Simulation summary

[r²SCAN, from the optical spectrum] TaTe5 (space group Cmcm), wavelength: 633, thickness: 10: Drude plasma energy ħω_p = 3.38 eV
[r²SCAN+rVV10, from the optical spectrum] Ta4GaTe4Se4 (space group F-43m): Drude plasma energy ħω_p = 0.62 eV
[r²SCAN, from the optical spectrum] AlSc3Si2 (space group Cmcm): Drude plasma energy ħω_p = 3.15 eV
[r²SCAN, from the optical spectrum] Nb5HfC5 (space group C2/m): Drude plasma energy ħω_p = 3.55 eV